Computed values

Task: estimate the SevenNet-l3i5 (machine-learned potential) result for Al$_{2}$Ga$_{2}$InP$_{5}$ (space group I-4m2).
Answer: unit cell volume 436.9 Å³, number of formula units Z 2 and volume per atom 21.84 Å³

Task: estimate the r2SCAN+rVV10 result for CdPdTeO6 (space group P-31c).
Answer: unit cell volume (Z = 2) 220.5 Å³

Task: estimate the PBEsol result for HfNb5C3N3 (space group P3m1).
Answer: unit cell volume (Z = 1) 130.8 Å³

Q: What does r2SCAN+U give for Cr4O11 (space group C2/m)?
A: The unit cell volume is 453.0 Å³ and the number of formula units Z is 2.

Q: What does r2SCAN+rVV10 give for BiSb3Te6 (space group R-3m)?
A: The unit cell volume (hexagonal axes) is 2006 Å³ and the number of formula units Z is 6.

Task: estimate the HISS result for Zn$_{2}$Ti$_{6}$C (space group P4/mmm).
Answer: unit cell volume (9 atoms) 134.5 Å³

Q: What does BEEF-vdW give for TaLaMgBaO$_{6}$ (space group F-43m)?
A: The unit cell volume is 537.4 Å³, the number of atoms in the cell is 40 and the volume per atom is 13.44 Å³.

Q: What does bond-order (force field) give for wurtzite CdTe?
A: The unit cell volume is 136.4 Å³ and the number of atoms in the cell is 4.

Q: What does SevenNet-l3i5 (machine-learned potential) give for CdCu$_{2}$GeTe$_{4}$ (space group Ama2)?
A: The unit cell volume (Z = 4) is 942.7 Å³.

Q: What does r²SCAN give for IrNi7Ge2Si6 (space group Pm)?
A: The unit cell volume is 201.2 Å³ and the number of formula units Z is 1.

Task: estimate the SevenNet-l3i5 (machine-learned potential) result for AlAgS$_{2}$ (space group P-4m2).
Answer: unit cell volume (4 atoms) 86.90 Å³ and volume per atom 21.72 Å³

Q: What does PBE give for Al$_{5}$Cu$_{2}$Ag$_{2}$Rh (space group Cm)?
A: The unit cell volume (20 atoms) is 315.6 Å³.